Simulation summary

crystal & symmetry & method & result \\
\hline
cobalt aluminum germanide (Co5Al4Ge) & P4/mmm & DFT-PBEsol & unit cell volume 113.6 Å³; number of formula units Z 1 \\
CaLaY2Co intermetallic & P4/mmm & DFT (r2SCAN) & cell volume (Z = 1) 159.3 Å³ \\
Y4HfCo5 intermetallic & P4/mmm & DFT (r2SCAN) & volume of the unit cell 185.8 Å³; number of formula units Z 1 \\
tantalum titanium carbide (Ta3TiC2) & Pm & PET-OMAD-S (machine-learned potential) & conventional cell volume 80.25 Å³; number of atoms in the cell 6 \\
LiSr2In intermetallic & Fm-3m & DFT (r2SCAN) & unit-cell volume 552.3 Å³; number of atoms in the cell 16 \\
lithium manganese fluoride (LiMn2F6) & Cmmm & r²SCAN+U & volume of the unit cell (Z = 4) 416.2 Å³; volume per atom 11.56 Å³ \\
lanthanum yttrium oxide & P3m1 & DFT-PBEsol & volume of the conventional unit cell (5 atoms) 73.12 Å³ \\
AuGeBi & P3m1 & optB86b-vdW & unit cell volume 71.43 Å³; number of formula units Z 1; volume per atom 23.81 Å³ \\